Calculated properties

Within HSE06, Sn_Al in AlN is found to have a net magnetic moment of the defect with charge +1 of 0 μB and a net magnetic moment of the defect with charge -1 of 0 μB.